DFT results

Li$_{3}$Zn [R$\bar{3}$m, No. 166]
functional: r²SCAN
unit cell volume (hexagonal axes): 396.2 Å³
number of atoms in the cell: 24
volume per atom: 16.51 Å³

PbCrO$_{3}$ [R$\bar{3}$, No. 148]
functional: r2SCAN+rVV10
unit cell volume (hexagonal axes): 429.0 Å³
number of formula units Z: 6

CdZn(SeCN)$_{4}$ [I$\bar{4}$, No. 82]
functional: r²SCAN
unit cell volume (28 atoms): 617.4 Å³

SrBaZr$_{2}$O$_{6}$ [P4/mmm, No. 123]
functional: PBE
remark: doubtful
unit cell volume: 147.6 Å³
number of formula units Z: 1

zinc blende CdSe
functional: PET-OMat-S (machine-learned potential)
unit cell volume: 239.2 Å³
number of atoms in the cell: 8

Mo$_{3}$WSe$_{8}$ [Imm2, No. 44]
functional: GFN1-xTB (tight binding)
unit cell volume: 473.6 Å³
number of formula units Z: 2

AgAl$_{7}$ [Cmmm, No. 65]
functional: r2SCAN+D3(BJ)+SOC
unit cell volume: 254.6 Å³
number of formula units Z: 2

Sr5Ag2Ga2 [Cmce]
functional: r²SCAN
unit cell volume (36 atoms): 1205 Å³

VCu$_{3}$ [Fm$\bar{3}$m, No. 225]
functional: PET-OMat-S (machine-learned potential)
unit cell volume (16 atoms): 195.7 Å³

Pt$_{8}$Ge$_{3}$Si [Pmm2, No. 25]
functional: MACE-MPA-0 (machine-learned potential)
remark: doubtful: it relaxed to a cell whose proportions differ from the given one's by over 8%
unit cell volume (12 atoms): 186.1 Å³

CsV3O(PO4)(P2O7)2 [Cm]
functional: r2SCAN+U
unit cell volume (Z = 2): 787.9 Å³

Fe$_{3}$Ni$_{13}$ [P$\bar{6}$m2, No. 187]
functional: r²SCAN
unit cell volume (Z = 1): 172.2 Å³

Zr$_{3}$Cu [Pm$\bar{3}$m, No. 221]
functional: PET-OMat-S (machine-learned potential)
unit cell volume: 80.36 Å³
number of atoms in the cell: 4

Bi$_{2}$Ge$_{2}$PoTe$_{4}$ [R3m, No. 160]
functional: r2SCAN+D4
unit cell volume (hexagonal axes, 27 atoms): 864.0 Å³

Pb$_{2}$AsI [R$\bar{3}$m, No. 166]
functional: r²SCAN
unit cell volume (hexagonal axes): 400.1 Å³
number of formula units Z: 3
volume per atom: 33.34 Å³

Al$_{13}$Os$_{4}$ [C2/m, No. 12]
functional: PBE
unit cell volume (Z = 2): 528.7 Å³

Au$_{2}$AlBSe$_{4}$ [I$\bar{4}$, No. 82]
functional: PBEsol
unit cell volume: 338.0 Å³
number of formula units Z: 2

stannite-type Ag$_{2}$ZnSnS$_{4}$
functional: HSE06
unit cell volume: 371.6 Å³
number of atoms in the cell: 16
volume per atom: 23.23 Å³

CrFeCoSi [F-43m]
functional: PBE
unit cell volume (16 atoms): 176.5 Å³
volume per atom: 11.03 Å³

Ta$_{2}$BBi [Cmcm, No. 63]
functional: r²SCAN
unit cell volume (Z = 4): 296.5 Å³

RhNiAl$_{2}$ [Fm$\bar{3}$m, No. 225]
functional: PET-OMat-S (machine-learned potential)
unit cell volume (16 atoms): 206.4 Å³

BaPbCu4O4 [I-4m2]
functional: MACE-MPA-0+D3(BJ) (machine-learned potential)
unit cell volume (20 atoms): 313.4 Å³
volume per atom: 15.67 Å³

LaPS$_{3}$ [Pna2$_{1}$, No. 33]
functional: r²SCAN
unit cell volume (Z = 4): 467.2 Å³

AgAl [Pm$\bar{3}$m, No. 221]
functional: r²SCAN
unit cell volume (Z = 1): 32.77 Å³